Computed values

[r2SCAN] Mo₄Mn₃ (space group P6/mmm): Mo 4d PDOS at EF (states/eV/Mo atom) = 0.54, Mn 3d PDOS at EF (states/eV/Mn atom) = 0.50
[r2SCAN] MnCoGe (space group P-62m): Mn 3d PDOS at EF (states/eV/Mn atom) = 0.37, Co 3d PDOS at EF (states/eV/Co atom) = 0.56, Ge 4s PDOS at EF (states/eV/Ge atom) = 0.039, Ge 4p PDOS at EF (states/eV/Ge atom) = 0.21